First-principles data

Task: estimate the r2SCAN+SOC result for orthorhombic Sc2ZrZnCu2Al3 (Amm2).
Answer: volume 17 Å³ per atom